Computed values

a-Si-B-O-N (cation ratio Si:B = 85:15, N/(N+O) = 0.75) by r²SCAN with HSE06's shift (remark: a learned potential made the glass) → calculated Tauc gap energy E_T 4.654 eV, refractive index at a wavelength of 633 nm 1.911